* HoN in Fm-3m: r2SCAN+SOC (remark: The undoped crystal's own electrons and holes change the coefficient by 10 μV/K or more up to 10¹⁹ per cm³ at 600 K and up to 10²⁰ at 900 K, and the second set's often at heavier doping and lower temperature too. Those values, of which some even have their sign reversed, hang on the gap, and on giving electrons and holes the same relaxation time. r2SCAN usually makes a gap too narrow. In the DFT code and without spin-orbit coupling, HSE06 gives these bands a gap of 0.89 eV) undoped conductivity σ divided by scattering time τ at 300 K 0.0016 ×10¹⁸ per Ω m s, undoped conductivity σ divided by scattering time τ at 600 K 0.19 ×10¹⁸ per Ω m s, undoped conductivity σ divided by scattering time τ at 900 K 1.3 ×10¹⁸ per Ω m s